First-principles data

crystal, space group, case, theory, result
HgU2O7, C2/m, (010) surface, r2SCAN+rVV10, E_surf 0.9 J m-2
Cs2AgCuBr6, I4/mmm, -, HSEsol, calculated direct band gap 0.41 eV; ρ 4.92 g/cm^3; energy relative to competing phases 20 meV atom⁻¹
F|Ge3|Br at −0.7% strain with 8×10¹² holes per cm², -, -, DFT-r2SCAN, bandgap Stark shift -37 meV
monoclinic sodium carbonate, -, +1.5% biaxial strain in the (001) plane, PBEsol+D3(BJ), strain-induced change in total energy 1.924 meV atom⁻¹; avg. in-plane stress (+ = tension) 1.853 GPa